Simulation summary

## CaCuSb [P63/mmc], C_Sb center
HSE06 results
(0/-) acceptor level above the valence band: 0.00 eV
(0/-) acceptor level below the conduction band: 0.29 eV

## sodium orthoplumbate (Na4PbO4) [P-1], Vac_O center, site 2i at 0.01 0.69 0.62
r²SCAN with HSE06 band edges results
remark: further charges may be stable
(2+/+) double donor level above the valence band: 1.16 eV
(2+/+) double donor level below the conduction band: 1.66 eV
(+/0) donor level above the valence band: 1.53 eV
(+/0) donor level below the conduction band: 1.29 eV